compound  space group  case  theory  remark  result
InZrCu$_{2}$  P6$_{3}$/mmc  -  r2SCAN meta-GGA  -  shear modulus 60.2 GPa; Young's modulus 156 GPa; Poisson ratio 0.30; density 8.29 g/cm³; hydrostatic bulk modulus 127 GPa; universal anisotropy index 0.04
Sr2CaAg4Zn3  P-4m2  -  r2SCAN meta-GGA  -  field gradient Vzz (Sr) 2.05 ×10²¹ V/m²; field gradient's asymmetry (Sr) 0.51; quadrupole coupling size (Sr) 15.1 MHz; highest NQR line (Sr) 2.46 MHz; field gradient Vzz (Ca) 1.48 ×10²¹ V/m²; field gradient's asymmetry (Ca) 0.00
Li$_{5}$PS  P4/mmm  under uniaxial strain of -0.8% in the [001] direction  r2SCAN+D3(BJ)-ATM  -  lowest optical phonon at the zone centre (negative if imaginary) 169.8 cm⁻¹; mean electronic relative permittivity 5.200; long-wavelength refractive index (mean over directions) 2.280; birefringence (extraordinary less ordinary index) -0.021
Al$_{2}$GaIn$_{2}$N$_{5}$  R3m  under uniaxial strain of +2% in the [1$\bar{1}$00] direction  GGA-PBEsol  doubtful  static permittivity 11.3
Ir$_{5}$Mn  Cm  -  r2SCAN meta-GGA  -  states at the Fermi level per eV per atom of its element (Mn 3d) 0.55; states at the Fermi level per eV per atom of its element (Ir 5d) 0.96
ThPtSi  I41md  -  r2SCAN meta-GGA  -  mean interband ε2 from 800 to 2500 nm 29
Al$_{4}$PtLaGe$_{2}$  R$\bar{3}$m  -  r2SCAN meta-GGA  -  bulk modulus 92 GPa
C$_{3}$H$_{3}$KO$_{3}$  P2$_{1}$/c  -  r2SCAN+rVV10  -  elastic constant (C46) 1.8 GPa
ReGdH$_{9}$  P6$_{3}$/mmc  -  r2SCAN shifted to the HSE06 gap  -  refractive index at 589 nm (across c) 2.49; refractive index at 589 nm (along c) 0.56
CuPt$_{3}$Rh$_{4}$  C2/m  -  r2SCAN meta-GGA  -  states at the Fermi level per eV per atom of its element (Rh 4d) 1.44; states at the Fermi level per eV per atom of its element (Pt 5d) 1.08; states at the Fermi level per eV per atom of its element (Cu 3d) 0.37
NpNBr  R$\bar{3}$m  -  r2SCAN+rVV10  -  net moment 0.00 μB per atom
Sn$_{7}$Se$_{5}$Te$_{2}$  R$\bar{3}$m  sheared by +1.12% between the [0001] and [1$\bar{1}$00] axes  DFT-LDA  -  calculated band gap 0.00 eV
V$_{4}$Ti$_{2}$O$_{9}$  P$\bar{3}$c1  at a temperature of 300 K  r2SCAN+U  -  lattice thermal conductivity (a) 16 W/(m K); lattice thermal conductivity (b) 16 W/(m K); lattice thermal conductivity (c) 14 W/(m K)
HfOS  P2$_{1}$3  Al on the Hf site, under the most favorable growth conditions for the defect  r2SCAN with HSE06 band edges  further charges may be stable  formation energy with Fermi level at valence band top (charge 0) 2.98 eV; formation energy with Fermi level at valence band top (charge -1) 3.81 eV
Zn2FeV3O8  R-3m  -  r2SCAN+U  -  electrons per atom (filled shells, O 2p) 5.2; band centre from the valence band top (filled shells, O 2p) -4.72 eV
Ga$_{3}$Fe$_{13}$  Amm2  -  r2SCAN meta-GGA  -  net moment 2.11 μB per atom
RuBe4  Cmcm  -  GGA-PBEsol  -  shear modulus 121 GPa; Young's modulus 294 GPa
LaTeF  P4/nmm  -  r2SCAN meta-GGA  -  mean electron mass 0.47 electron masses
β-Ga2O3  C2/m  Co on Ga's site, site 4i at 0.34 0 0.19, in the growth that favours it most  r2SCAN with HSE06 band edges  -  formation energy with Fermi level in mid gap 0.41 eV
NiPt$_{5}$Si$_{6}$  C2/m  -  GGA-PBEsol  -  density 11.48 g/cm³; mean distance to the nearest neighbour 2.417 Å; lattice constant a 13.55 Å; lattice constant b 3.444 Å; lattice constant c 8.350 Å; β of the conventional cell 116.8 °
Au$_{4}$AgZr  F$\bar{4}$3m  lattice fixed to that of ZrAgCu$_{4}$  MACE-MPA-0 (machine-learned potential)  -  lowest optical phonon at the zone centre (negative if imaginary) -82.09 cm⁻¹
ZrMgSc$_{2}$C  P4/mmm  -  r2SCAN meta-GGA  -  colour CIELAB (L*) 76; colour CIELAB (a*) -6; colour CIELAB (b*) 4; colour CIELAB (C*) 7
TbBi2O4I  P4/mmm  -  r2SCAN meta-GGA  4f levels left out  energy above hull 0.0 meV/atom; density 8.58 g/cm³; formation energy with spin-orbit coupling -2.006 eV/atom
IrSbSe  P2$_{1}$/c  -  r2SCAN meta-GGA  -  energy of formation -0.53 eV per atom